When Fe<sub>3</sub>GaLa<sub>3</sub> (Cmcm, no. 63) is calculated with r²SCAN, the mass density is 6.74 g/cm³. We ran r2SCAN-L on a neutral Pt vacancy (V<sub>Pt</sub>) (site 1 of 3) in CaGa<sub>3</sub>Pt<sub>4</sub>Sr<sub>2</sub> (P-4m2, no. 115) (30-atom cell, μ<sub>i</sub> = μ<sub>i</sub>(pure element)) (remark: doubtful: it includes the strain energy of another functional's geometry) and found that its E<sub>form</sub> is 1.45 eV. When cubic yttrium oxide is calculated with r2SCAN+rVV10, the calculated direct band gap is 4.64 eV. In experiments on Y2O3 (Ia-3), the band gap is 5.6 eV (approximate value). When MgSeS (R3m) is calculated with HSE06+D3, the calculated band gap is 1.35 eV.